| crystal | space group | theory | remark | formation energy per atom [eV/atom] |
|---|---|---|---|---|
| KAg₂SbS₃ | No. 2 | revPBE+D3 | - | -0.46 |
| Cr₆O₁₁ (chromium oxide) | No. 2 | r2SCAN+U | - | -2.15 |
| intermetallic Pt₃SnBi₅ | No. 157 | DFT (PBEsol) | - | -0.26 |
| Cd₃Hg₂Se₃TeS | No. 8 | r2SCAN meta-GGA | - | -0.50 |
| intermetallic Au₃AgCu₂ | No. 123 | DFT-LDA | doubtful: it relaxed to a cell whose proportions differ from the given one's by over 8% | -0.05 |
| intermetallic Ba₈ZnIn₂ | No. 12 | r2SCAN meta-GGA | - | -0.28 |
| intermetallic NiPtCuAl | No. 47 | RPA@r2SCAN | - | -0.56 |
| ZrMnC (zirconium manganese carbide) | No. 189 | r2SCAN meta-GGA | - | -0.24 |
| Cu₃Ti₂TaO₈ (copper titanium tantalum oxide) | No. 12 | r2SCAN meta-GGA | - | -2.24 |
| intermetallic TiPtAl₂ | No. 123 | DFT (PBEsol) | - | -0.70 |
| Sr2In6Ge | P-3m1 | r2SCAN+SOC | - | -0.36 |
| intermetallic TiCuBi | No. 51 | r2SCAN+rVV10 | - | -0.10 |
| Nb2CrB6 | P6/mmm | DFT (PBEsol) | - | -0.64 |
| Cu₈Cd₁₅ZnIn₇BS₃₂ | No. 1 | r2SCANh | - | -0.73 |
| intermetallic AgAu₂Sn₄ | No. 12 | r2SCAN meta-GGA | - | -0.04 |
| intermetallic PdAuZn₄ | No. 12 | r2SCAN meta-GGA | - | -0.23 |